DFT results

ZnZrGe [I4/mmm, #139] by r2SCAN -> signed spin polarisation of the current (majority +, minority −) 0.0 %
MnMg2PBr3 [P-3m1, #164] by r2SCAN+rVV10 -> formation energy per atom -1.3 eV atom⁻¹
Re2CdSr4O12 [R-3, #148] by r2SCAN -> theoretical density 6.73 g cm⁻³, cohesive energy Ec 5.47 eV atom⁻¹
CdTl2Ca3 [P-3m1, #164] by PBEsol -> formation energy per atom -0.5 eV atom⁻¹
Nb5BC4 [Cmcm, #63] by r2SCAN -> theoretical density 7.66 g cm⁻³, ΔE vs. competing phases 15 meV atom⁻¹, cohesive energy Ec 7.57 eV atom⁻¹, density of states at the Fermi level 0.26 per eV per atom
Fe4NiPd2Au [P4/mmm] by r2SCAN -> calculated band gap 0.0 eV
AgLiTe [P4/nmm, #129] by r2SCAN+rVV10 -> atomic volume 22 A^3/atom
Pb2TlSm [P4/mmm, #123] by PBEsol -> theoretical density 11.65 g cm⁻³, density of states at the Fermi level 0.31 per eV per atom
TcMn2RbN4 [I-42m, #121] by PBE0 -> formation energy per atom -0.1 eV atom⁻¹
SO6I2 [C2/c, #15], two-dimensional (2D) nanosheet, 2 layers by MACE-MPA-0+D3(BJ) (machine-learned potential) -> energy of cleavage 0.4 J m⁻²
Bi2InO4Br [P4/mmm] by r2SCAN -> dimensionless Fröhlich parameter α (electrons) 1.33, large-polaron binding energy Ep (electrons) 57.7 meV, dimensionless Fröhlich parameter α (holes) 2.53, large-polaron binding energy Ep (holes) 114.4 meV, mean longitudinal optical phonon energy ħω_LO 43 meV, ε∞ (polaron model input) 5.43
Ti8MgCa7O24 [R3, #146] by r2SCAN -> atomic volume 11 A^3/atom
BeCu2SiS4 [I-42m, #121] by HSE06 -> formation energy per atom -0.7 eV atom⁻¹
Au2Sc [I4/mmm, #139] by r2SCAN -> D(E) averaged from about 0.2 eV below to about 0.2 eV above EF 0.332 states/eV per atom, avg. Fermi velocity vF 6.111 10⁵ m/s
BiBa2Sb2 [Immm, #71], (011) slab by PBE -> electron work function 3.2 eV
GaSr4Ge [Cm, #8], no spin by r2SCAN -> atomic volume 39 A^3/atom